According to DFT (r2SCAN), Y₂NiPtAl₄ in Amm2, no. 38 has a spectral width of the indefinite-permittivity range of 0.00 eV and an absorptive part ε2 of the interband dielectric function averaged from 800 to 2500 nm of 23.
At the DFT (r2SCAN) level, Ca2Pd2Pt in C2/c shows a spectral width of the indefinite-permittivity range of 0.00 eV and an absorptive part ε2 of the interband dielectric function averaged from 800 to 2500 nm of 27.
At the DFT (r2SCAN) level, BaNiGa₃ in I4mm, no. 107 shows a spectral width of the indefinite-permittivity range of 0.00 eV and an absorptive part ε2 of the interband dielectric function averaged from 800 to 2500 nm of 36.
According to DFT (r2SCAN), AgZn4Ga4 in I4/mmm has a spectral width of the indefinite-permittivity range of 0.00 eV and an absorptive part ε2 of the interband dielectric function averaged from 800 to 2500 nm of 60.
According to r²SCAN+rVV10, SrPdBi₂ in Cmcm, no. 63 has a spectral width of the indefinite-permittivity range of 0.00 eV and an absorptive part ε2 of the interband dielectric function averaged from 800 to 2500 nm of 30.
According to DFT (r2SCAN), W₄Pt₅Cu in P4/mmm, no. 123 has a spectral width of the indefinite-permittivity range of 0.00 eV and an absorptive part ε2 of the interband dielectric function averaged from 800 to 2500 nm of 48.
At the r²SCAN+rVV10 level, Ni₅AlTe₂ in I4/mmm, no. 139 shows a spectral width of the indefinite-permittivity range of 0.00 eV and an absorptive part ε2 of the interband dielectric function averaged from 800 to 2500 nm of 33.
At the DFT (r2SCAN) level, Pd₂Si in R3̄m, no. 166 shows a spectral width of the indefinite-permittivity range of 0.00 eV and an absorptive part ε2 of the interband dielectric function averaged from 800 to 2500 nm of 22.
At the DFT (r2SCAN) level, Sr2PtGa4Sn2 in I4/mmm shows a spectral width of the indefinite-permittivity range of 0.00 eV and an absorptive part ε2 of the interband dielectric function averaged from 800 to 2500 nm of 38.
At the DFT (r2SCAN) level, Sr₂MgAu₄In₃ in P4̄m2, no. 115 shows a spectral width of the indefinite-permittivity range of 0.00 eV and an absorptive part ε2 of the interband dielectric function averaged from 800 to 2500 nm of 34.
At the DFT (r2SCAN) level, Y₂AuZn in P4/mmm, no. 123 shows a spectral width of the indefinite-permittivity range of 0.00 eV and an absorptive part ε2 of the interband dielectric function averaged from 800 to 2500 nm of 38.
According to DFT (r2SCAN), MnAu₃Zn₄ in I4/mmm, no. 139 has a spectral width of the indefinite-permittivity range of 0.00 eV and an absorptive part ε2 of the interband dielectric function averaged from 800 to 2500 nm of 22.